| crystal | space group | system | theory | remark | result |
|---|---|---|---|---|---|
| AtCl4Cs5 | No. 87 | - | r2SCAN+rVV10 | - | field gradient Vzz (At) -7.50 ×10²¹ V/m²; field gradient's asymmetry (At) 0.00; field gradient Vzz (Cl) -0.74 ×10²¹ V/m²; field gradient's asymmetry (Cl) 0.25; quadrupole coupling size (Cl) 1.45 MHz; highest NQR line (Cl) 0.735 MHz |
| BaCrFSe2 | No. 11 | - | r2SCAN | - | rms displacement at 298 K (Ba, a) 0.132 Å; rms displacement at 298 K (Ba, b) 0.084 Å; rms displacement at 298 K (Ba, c) 0.118 Å; rms displacement at 298 K (Cr, a) 0.086 Å; rms displacement at 298 K (Cr, b) 0.082 Å; rms displacement at 298 K (Cr, c) 0.091 Å |
| Cu3SiO4 | C2 | - | HSE06 | - | computed least direct gap 1.43 eV; density 5.25 g/cm³; energy above competing phases 141 meV/atom |
| Rb3PuCl7 | Cm | - | r2SCAN+rVV10 | - | effective density of valence states at 300 K 3.7e+20 per cm³; distance to the next valence band of its spin 0.22 eV; distance to the valence top of the other spin 0.05 eV |
| CsNaPdBi2 | Cmcm | - | r2SCAN+rVV10 | - | field gradient Vzz (Cs) -3.45 ×10²¹ V/m²; field gradient's asymmetry (Cs) 0.82; quadrupole coupling size (Cs) 0.286 MHz; highest NQR line (Cs) 0.057 MHz; field gradient Vzz (Na) 0.81 ×10²¹ V/m²; field gradient's asymmetry (Na) 0.16 |
| BaLu2O4 | No. 62 | Zr substitutional on Lu (ZrLu), direct coordinates 0.08 0.25 0.89, Wyckoff symbol 4c | HSE06 | further charges may be stable | transition level above valence band (+1/0) 4.69 eV; transition level below conduction band (+1/0) 0.03 eV |
| Cu3EuSe3 | No. 148 | - | r2SCAN | - | formation energy -0.80 eV/atom |
| CCrFe2Sn | No. 123 | [001] axis strained uniaxially by +1.5% | LDA | - | density of states within about 0.2 eV of the Fermi level 0.809 states/eV per atom; spin polarisation near the Fermi level -45.85 %; largest spin moment on one atom 1.934 μB |
| YCoGe3 | I4mm | - | r2SCAN | - | unscreened plasma energy of free electrons 3.56 eV; lowest plasmon 16.64 eV; sunlight absorbed by an opaque piece 42 %; daylight through a 10 nm film 16 %; width of hyperbolic range 0.00 eV; mean interband ε2 from 800 to 2500 nm 34 |
| Co2Sc2Se5 | No. 156 | - | r2SCAN+rVV10 | - | volume 22.5 Å³/atom |
| Nb4CoP | P4/mcc | - | r2SCAN | - | spread of the superconducting gap over the Fermi surface in r2SCAN, with any correction for spin-orbit coupling 27 %; London penetration depth without defects in r2SCAN, with any correction for spin-orbit coupling 104 nm; coherence length without defects in r2SCAN, with any correction for spin-orbit coupling 70 nm; product of λ and the phonons' mean square energy in r2SCAN, with any correction for spin-orbit coupling 277 meV²; logarithmic mean energy of the phonons that couple in r2SCAN, with any correction for spin-orbit coupling 19.9 meV |
| BHoRh3 | No. 221 | - | r2SCAN | - | strongest Raman line efficiency 0 ×10⁻⁹ per cm per sr; total Raman efficiency 0 ×10⁻⁹ per cm per sr |
| Ba6Al2Te3O18 | Immm | - | r2SCAN | - | formation energy -2.43 eV/atom |
| 4H-AlN | P63mc | Al on N's site, site 2a at 0 0 0.31 | r2SCAN with HSE06 band edges | further charges may be stable | transition level above valence band (+3/+2) 2.84 eV; transition level below conduction band (+3/+2) 2.46 eV; transition level above valence band (+2/+1) 3.34 eV; transition level above valence band (+1/0) 3.80 eV; transition level below conduction band (+1/0) 1.51 eV; transition level above valence band (0/-1) 3.97 eV |
| GaGePSr2 | No. 11 | holes | r2SCAN with spin–orbit coupling | The undoped crystal's own electrons and holes change the coefficient by 10 μV/K or more up to 10¹⁸ per cm³ at 300 K, up to 10¹⁹ at 600 K and up to 10²⁰ at 900 K, and the second set's often at heavier doping and lower temperature too. Those values hang on the gap, and on giving electrons and holes the same relaxation time. r2SCAN usually makes a gap too narrow. HSE06 gives these bands a gap of 0.39 eV | Seebeck coefficient at 600 K (doping 1e+18 per cm³) 63 μV/K; Seebeck coefficient at 600 K (doping 1e+19 per cm³) 114 μV/K; Seebeck coefficient at 600 K (doping 1e+20 per cm³) 114 μV/K |
| PdPt5AlIn | Immm | - | PBEsol | - | bulk modulus 231 GPa |
| O8Rh4Y | No. 166 | - | r2SCAN | - | interband ε2 (3 eV) 5.7; interband ε2 (5 eV) 4.3 |
| Au3Ca3Mg | No. 63 | - | r2SCAN | - | states at Fermi level with spin-orbit coupling 0.47 per eV per atom |
| CaGaPtY | No. 38 | - | r2SCAN | - | permittivity at 633 nm (ε1) -9.2; permittivity at 633 nm (ε2) 13 |
| Y7In2Se3 | C2/m | - | BLYP | doubtful: it includes the strain energy of another functional's geometry | formation energy -0.97 eV/atom |
| CrNb4Si3 | No. 140 | - | r2SCAN | - | mean on site force constant (Nb) 216 N/m; mean on site force constant (Cr) 158 N/m; mean on site force constant (Si) 192 N/m |
| La2Al2Si | Cmcm | - | r2SCAN | - | log moment slope with log volume -0.06; hydrostatic bulk modulus 68.1 GPa |
| Co3Ge7 | No. 229 | - | r2SCAN | - | plasma energy 1.7 eV; root mean square Fermi speed 0.34 ×10⁶ m/s; coupling weighted logarithmic mean phonon energy 20 meV; coupling weighted root mean square phonon energy 23 meV; lambda times mean square phonon energy 58 meV²; phonon energy below which half of lambda lies 21 meV |
| Cu8InSc3 | No. 156 | - | r2SCAN | - | computed band gap 0.00 eV |
| MgSiSr | No. 62 | interstitial Mg (Mg_i), growth conditions giving the lowest defect formation energy | r2SCAN with HSE06 band edges | further charges may be stable | formation energy with Fermi level in mid gap 2.41 eV |
| InGaAs (50% In)–InAsP (87.5% P) heterointerface, (001) orientation, at the in-plane lattice constant of InP | - | - | HSE06 with spin–orbit coupling | - | electron barrier from the first layer into the second 0.231 eV; hole barrier from the first layer into the second 0.351 eV; computed first layer's gap 0.652 eV; computed second layer's gap 1.23 eV |
| SrPtGa6 | P4/mmm | - | r2SCAN | - | states at Fermi level with spin-orbit coupling 0.26 per eV per atom |
| FeMgNaO12S3 | No. 148 | - | r2SCAN+U | - | formation energy -1.92 eV/atom |
| AgInW2O8 | P2/c | In on Ag's site | r2SCAN with HSE06 band edges | further charges may be stable | zero phonon line (hole capture at charge 0) 2.53 eV; relaxation energy (hole capture at charge 0) 0.61 eV; mean phonon energy (hole capture at charge 0) 52 meV; lower bound on the Huang Rhys factor (hole capture at charge 0) 11.8; classical barrier to nonradiative capture (hole capture at charge 0) 1.49 eV; emission peak if radiative (hole capture at charge 0) 1.91 eV |
| TlAg2CoF8 | P2/m | - | r2SCAN+U | - | mean Bader basin volume (Tl) 16.2 Å³; mean Bader basin volume (Ag) 18.7 Å³; mean Bader basin volume (Co) 7.6 Å³; mean Bader basin volume (F) 14.8 Å³ |
| Cu2MnO6Pa | No. 1 | - | r2SCAN+U | - | largest spin moment within a sphere 3.32 μB |
| ClInS4Sb2(20-1) | No. 12 | outermost layer a half-occupied layer of S, subsurface Sb2Cl | r2SCAN+rVV10 | - | empty surface states below conduction bottom 0.50 eV; tensile surface stress averaged over directions 0.4 N/m |